Computed values

Within r²SCAN, B20Fe72W8 metallic glass (remark: a learned potential made the glass) is found to have a vibrational entropy S_vib at room temperature of 3.07 k_B per atom and a ZPVE of 48.4 meV atom⁻¹. Within r2SCAN+rVV10, a-Ge18Se70Te12 (remark: a learned potential made the glass) is found to have a vibrational entropy S_vib at room temperature of 5.14 k_B per atom and a ZPVE of 25.9 meV atom⁻¹.